Computed values

| formula | space group | functional | lowest ω_opt(Γ) (< 0 if imaginary) [cm⁻¹] |
|---|---|---|---|
| WTi2Mg | P4/mmm, tetragonal | r²SCAN | 159.9 |